Simulation summary

At the r²SCAN level, Ca6Ga2Al (Immm) shows a volume of 31 Å³ per atom.

At the r²SCAN level, a neutral Na vacancy in NaNd(SO4)2 (P-1) (Na-rich) shows a defect formation energy of 5.9 eV.

At the r²SCAN level, the (0001) Ho2O2S surface (P-3m1) (terminated by O over Ho, from the bulk band edges) (remark: 4f levels left out) shows a surface ionization energy of 5.6 eV.

At the r²SCAN level, V2Fe2C3 (C2/m) shows a net moment of 0.0 μB per atom.

At the r²SCAN level, Sr2AtO6H (P1) shows an energy above hull of 58 meV/atom, a density of 5.61 g/cm³ and a formation energy with spin-orbit coupling of -1.511 eV/atom.

According to r²SCAN+rVV10, AlSi4C4N (Pmn21) has a shear modulus of 185 GPa and a Young's modulus of 435 GPa.

At the PBEsol+DMFT level, Zn substituting for Ni in Pt5NiP (P4/mmm) (1 in 4) shows a largest lasting moment of a d shell in the paramagnet of 0.604 μB and a largest instantaneous moment of a d shell of 1.070 μB.

At the r²SCAN level, Cd2TaNbO6 (P3) shows a calculated Kane energy of the transition across the least direct gap of 1.24 eV.